Calculations on NbMo15 (#221) with HISS+SOC yield a cell volume of 247.5 Å³ and a number of atoms in the cell of 16.

Calculations on Fe2GaVO6 (#146) with r²SCAN+U yield a cell volume (hexagonal axes) of 302.1 Å³ and a number of formula units Z of 3.

With HSEsol, we obtain for Ba2InO3F (#129) a cell volume (Z = 2) of 234.9 Å³.

Calculations on CaF2-type PtAl2 with DFT (PBE) yield a cell volume (Z = 4) of 211.0 Å³ and a volume per atom of 17.58 Å³.

With LAK, we obtain for ScTi2B6 (#191) a cell volume (Z = 1) of 82.29 Å³ and a volume per atom of 9.144 Å³.

With MACE-MPA-0 (machine-learned potential), we obtain for Ti3Pd3Si2Ge (#174) a cell volume (Z = 1) of 136.3 Å³ and a volume per atom of 15.14 Å³.

With BEEF-vdW, we obtain for Ba2LuBiO6 (R-3) a cell volume (hexagonal axes, Z = 3) of 484.3 Å³ and a volume per atom of 16.14 Å³.

Calculations on ordered Ge0.4Si0.6C (#160) with DFT (PBEsol) yield a cell volume (hexagonal axes) of 328.2 Å³ and a number of atoms in the cell of 30.

With DFT (r2SCAN), we obtain for B2S3 (Cc) a cell volume (Z = 4) of 285.0 Å³ and a volume per atom of 14.25 Å³.

With DFT (r2SCAN), we obtain for LaBe3As3 (#62) a cell volume (Z = 4) of 504.3 Å³ and a volume per atom of 18.01 Å³.

Calculations on AgCuS (#63) with DFT (r2SCAN) yield a cell volume of 220.0 Å³ and a number of formula units Z of 4.

Calculations on Sb2TeSe2 (#12) with r²SCAN+rVV10 yield a cell volume (Z = 4) of 594.2 Å³.